Simulation summary

formula	symmetry	method	density of states at the Fermi level [per eV per atom]
rhombohedral CaMgAg₄Al₂	#166	DFT-r2SCAN	0.34